Calculated properties

- CaCdHg6S8 in #111: GLLB-SC hole eff. mass (directional harmonic avg.) 0.272 mₑ
- Li2W2O7 in P-1: optB88-vdW (remark: doubtful) hole eff. mass (directional harmonic avg.) 4.700 mₑ
- BeSe2Zn in #160, ε_biax = +0.5% in the (0001) plane: DFT (PBE) hole eff. mass (directional harmonic avg.) 0.338 mₑ
- ordered Mg0.5Zn0.5O in #123: PBE+D3(BJ) hole eff. mass (directional harmonic avg.) 0.752 mₑ
- WZ aluminium arsenide: DFT (PBEsol) hole eff. mass (directional harmonic avg.) 0.280 mₑ, G_H 38.20 GPa, isotropic Young's modulus in the Voigt–Reuss–Hill (VRH) scheme 97.43 GPa, elastic stiffness coefficient c11 128.5 GPa, elastic stiffness coefficient c12 50.40 GPa [expt.: AlAs (F-43m): shear modulus = 44 GPa, Young's modulus = 116 GPa]
- MoS3Se3W2 in #8: optB88-vdW hole eff. mass (directional harmonic avg.) 0.775 mₑ
- wurtzite cadmium(II) selenide in #186: DFT (LDA) hole eff. mass (directional harmonic avg.) 0.131 mₑ [expt.: hole mass = 0.6 m_e (density-of-states)]
- BGaP2 in #115: PBE+D3(BJ) hole eff. mass (directional harmonic avg.) 0.242 mₑ